AgAuAl2Te4 (I-42m) by r2SCAN and r2SCAN+rVV10 (remark: signs depend on the cell's orientation) -> Pockels coefficient r41 4.57 pm/V, Pockels coefficient r63 3.95 pm/V
defect chalcopyrite HgIn2Te4 (I-4) by r2SCAN and r2SCAN+rVV10 (remark: signs depend on the cell's orientation) -> Pockels coefficient r41 -7.84 pm/V, Pockels coefficient r63 -6.79 pm/V, Pockels coefficient r51 1.07 pm/V, Pockels coefficient r13 0.87 pm/V
monoclinic As3O9Y (Cc) by DFT-r2SCAN (remark: signs depend on the cell's orientation) -> Pockels coefficient r42 -1.68 pm/V, Pockels coefficient r23 -1.66 pm/V, Pockels coefficient r33 0.99 pm/V, Pockels coefficient r11 -0.93 pm/V, Pockels coefficient r13 0.77 pm/V, Pockels coefficient r62 0.58 pm/V
Bi3AlS6 (Cmc21) by r2SCAN and r2SCAN+rVV10 (remark: signs depend on the cell's orientation) -> Pockels coefficient r42 -9.43 pm/V, Pockels coefficient r23 -6.24 pm/V, Pockels coefficient r33 5.64 pm/V, Pockels coefficient r51 -5.17 pm/V, Pockels coefficient r13 -4.39 pm/V
rhombohedral Cd4SeTe3 (R3m) by r2SCAN and r2SCAN+rVV10 (remark: signs depend on the cell's orientation) -> Pockels coefficient r33 6.20 pm/V, Pockels coefficient r22 3.99 pm/V, Pockels coefficient r13 -2.43 pm/V, Pockels coefficient r51 -2.36 pm/V
LaCoTeO6 (P312) by r2SCAN and r2SCAN+U (remark: signs depend on the cell's orientation) -> Pockels coefficient r22 -0.84 pm/V, Pockels coefficient r41 -0.28 pm/V
orthorhombic AsPSr2Zn (Cmc2_1) by r2SCAN and r2SCAN+rVV10 (remark: signs depend on the cell's orientation) -> Pockels coefficient r42 -0.83 pm/V, Pockels coefficient r13 0.60 pm/V, Pockels coefficient r23 0.36 pm/V, Pockels coefficient r51 0.21 pm/V, Pockels coefficient r33 -0.20 pm/V
triclinic F4InZn (P1) by DFT-r2SCAN (remark: signs depend on the cell's orientation) -> Pockels coefficient r32 -0.56 pm/V, Pockels coefficient r12 0.49 pm/V, Pockels coefficient r53 0.47 pm/V, Pockels coefficient r43 0.45 pm/V, Pockels coefficient r62 0.39 pm/V, Pockels coefficient r52 0.30 pm/V
AgZn3InS5 (P1) by DFT-r2SCAN (remark: signs depend on the cell's orientation) -> Pockels coefficient r43 -0.10 pm/V, Pockels coefficient r12 -0.05 pm/V, Pockels coefficient r61 -0.03 pm/V, Pockels coefficient r41 -0.02 pm/V, Pockels coefficient r63 -0.01 pm/V, Pockels coefficient r52 0.01 pm/V
monoclinic B2Cu2S3Se (C2) by DFT-r2SCAN (remark: signs depend on the cell's orientation) -> Pockels coefficient r41 0.26 pm/V, Pockels coefficient r22 0.08 pm/V
keatite O2Si by DFT-r2SCAN (remark: signs depend on the cell's orientation) -> Pockels coefficient r41 0.15 pm/V
tetragonal O8ScV2Y (I-4m2) by DFT-r2SCAN (remark: signs depend on the cell's orientation) -> Pockels coefficient r13 4.20 pm/V, Pockels coefficient r51 1.67 pm/V